First-principles data

We ran vdW-DF on Sn2Zn2Se3Te (C2) (remark: doubtful: it relaxed to a cell whose proportions differ from the given one's by over 8%) and found that its volume of the conventional unit cell is 498.8 Å³, its number of formula units Z is 2 and its volume per atom is 31.17 Å³.

When Na2RhF8 (C2/m) is calculated with r²SCAN, the cell volume (Z = 2) is 302.1 Å³.

We ran r2SCAN+rVV10 on Cs2CeNp2Se6 (C2/m) and found that its conventional cell volume (Z = 2) is 793.5 Å³.

We ran r²SCAN on NbV2 (P63/mmc) and found that its unit cell volume is 180.8 Å³, its number of formula units Z is 4 and its volume per atom is 15.07 Å³.

We ran GGA-PBEsol on Rb2NiBr5 (I4mm) and found that its unit cell volume (Z = 2) is 520.9 Å³.

We ran PET-MAD-S 1.6 (machine-learned potential) on La2BiSb3 (Aem2) and found that its cell volume V is 756.0 Å³ and its number of formula units Z is 4.

When Nb2OTe2 (P21/m) is calculated with r2SCAN+rVV10, the volume of the unit cell is 1562 Å³ and the number of atoms in the cell is 70.

We ran PET-OMat-S (machine-learned potential) on cubic Heusler Mn3Ge (Fm-3m) and found that its volume of the conventional unit cell (16 atoms) is 188.5 Å³ and its volume per atom is 11.78 Å³.

We ran GGA-PBEsol on CaCdZn5Se7 (R3m) and found that its conventional cell volume (hexagonal axes) is 1030 Å³ and its number of atoms in the cell is 42.

We ran GGA-PBEsol on Mn3Fe2Co2 (R-3m) and found that its unit cell volume (hexagonal axes, Z = 3) is 211.3 Å³ and its volume per atom is 10.06 Å³.

We ran r2SCAN+rVV10 on KAgBr4 (P21/c) and found that its conventional cell volume (12 atoms) is 368.0 Å³ and its volume per atom is 30.67 Å³.

When K2TaNbO6 (R3m) is calculated with GGA-PBEsol, the cell volume V (hexagonal axes) is 382.1 Å³ and the number of formula units Z is 3.